Simulation summary

According to DFT-PBEsol, Ag2ZnSiS4 (space group Pc) (temperature: 300) has a c-axis lattice thermal conductivity at 300 K (BTE, PBEsol) of 0.81 W/m-K.